Computed values

At the r2SCAN+rVV10 level, La5GeSe4 in I4/m shows an interband ε2 (0.5 eV) of 11, an interband ε2 (0.75 eV) of 3.2, an interband ε2 (1 eV) of 1.6, an interband ε2 (1.25 eV) of 1.4, an interband ε2 (1.5 eV) of 3.2 and an interband ε2 (2 eV) of 5.5.
According to r2SCAN+rVV10, a-Bi0.34Ti0.07Te0.59O1.83 (remark: a learned potential made the glass) has a density of 6.49 g/cm³.
According to r2SCAN+U+rVV10 shifted to the HSE06 gap, CsTiGeI6 in #5 has a refractive index at 589 nm (at 3° from c) of 2.19, a refractive index at 589 nm (nearly perpendicular to the bc plane) of 2.63 and a refractive index at 589 nm (along b) of 2.99.
According to DFT-r2SCAN, Fe3Co5 in #123 has a volume of 11.3 Å³ per atom.
At the r2SCAN+rVV10 level, rhombohedral InGaZnO4(11-20) with a fluorite-type NiSi2(111) overlayer shows a shortest distance across of 1.68 Å and an interface dipole of 0.57 eV.
According to revPBE, HfAu3 in #59 has a formation energy of -0.47 eV per atom.
At the DFT-HSE06 level, Na3CdIn2O6 in C2/m shows a computed least direct gap of 0.65 eV.
According to DFT-r2SCAN, indium β-alumina (InAl11O17) (at 300 K) has a lattice thermal conductivity within one 100 nm grain (a) of 6.8 W/(m K), a lattice thermal conductivity within one 100 nm grain (b) of 6.8 W/(m K) and a lattice thermal conductivity within one 100 nm grain (c) of 2.9 W/(m K).
At the DFT-r2SCAN level, Zr5InPb3 in #193 shows a percent change of axes for 1 percent of volume (a) of 0.33 and a percent change of axes for 1 percent of volume (c) of 0.34.
According to r2SCAN+U, MnFeO(BO3) in #62 has an energy above hull of 10 meV/atom and a density of 4.32 g/cm³.
According to Stillinger-Weber (force field), Cd7S4Se3 in #160 has a lowest optical phonon at the zone centre (negative if imaginary) of 34.14 cm⁻¹.
At the DFT-r2SCAN level, Sc2Se3 in #15 shows a formation energy of -1.95 eV per atom.
According to DFT-r2SCAN, TiTa2Pd in #99 has a permittivity at 633 nm (ε1) of -6.2 and a permittivity at 633 nm (ε2) of 24.
At the DFT-HSE06 level, ScNi5 in F-43m shows a Poisson's ratio (Hill average) of 0.294, a longitudinal speed of sound in a polycrystal of 6.046 km/s, a transverse speed of sound in a polycrystal of 3.268 km/s and an elastic Debye temperature of 472.9 K.
According to r2SCAN+rVV10, Na2GeO2(OH)2·5H2O in P21 has an electron effective mass of 0.54 electron masses.
According to DFT-PBEsol, CsMnCl3 in #221 (-3% biaxial strain in the (001) plane) has a computed band gap of 2.21 eV.
According to DFT-r2SCAN, the (101) facet of NbReSi in #46 (ReSi-terminated, with NbRe beneath and, on the other side, terminated by 2 Si, with 2 Nb beneath) has a mean surface energy of 2.26 J/m² and a mean tensile surface stress averaged over directions of 2.0 N/m.
At the r2SCAN+D3(BJ) level, a sheet of NbTe2 in #194 (1 layer) shows a cleavage energy of 0.53 J/m².
At the r2SCAN+U+rVV10 level, CoFe2Br8 in #12 shows an electron effective mass of 17.00 electron masses.
At the DFT-r2SCAN level, BaMg4Zn in Pmma shows a width of hyperbolic range of 0.00 eV and a mean interband ε2 from 800 to 2500 nm of 37.
At the DFT-PBEsol level, In2S2Se in Imm2 shows a lowest optical phonon at the zone centre (negative if imaginary) of 10.01 cm⁻¹.
According to DFT-r2SCAN, NaCdSbS3 in #15 has a highest polar longitudinal frequency of 342 cm-1.
According to r2SCAN+rVV10, orthorhombic La3TaO7(110) with a hexagonal Cr2AlC(0001) overlayer (remark: this method failed a lab check: work of separation) has a work of separation of 1.38 J/m².
At the r2SCAN+U level, Sr5V3O13 in #176 shows a computed least direct gap of 1.93 eV.
According to DFT-PBEsol, the (11-20) surface of O3-NaCoO2 in R-3m (4.3 Å film) has a magnetic moment of 0.42 μB per atom.
According to r2SCAN+U+rVV10, Tl2CuBr4 in #123 has a mean spins with what they induce (Cu) of 1 μB.
At the DFT-r2SCAN level, Li4TeO5 in #2 shows an energy above hull of 0.0 meV/atom, a cohesive energy of 4.19 eV/atom, a density of 4.29 g/cm³ and a formation energy with spin-orbit coupling of -1.900 eV/atom.
According to r2SCAN+rVV10, CdAl4As4S in #8 has a formation energy of -0.66 eV per atom.
At the DFT-r2SCAN level, La2Pt3Si in #25 shows a states at the Fermi level of 0.53 per eV per atom.
According to DFT (LDA), ZnSnP2 in #115 has a computed smallest direct gap of 0.574 eV. As measured, ZnSnP2 (chalcopyrite, I-42d) has a band gap of 1.45 eV.
According to DFT-HSE06, La3FeO6 in #36 has a computed band gap of 4.29 eV.
At the DFT-HSE06 level, Cs2MnP2O7 in #62 shows a computed least direct gap of 5.02 eV.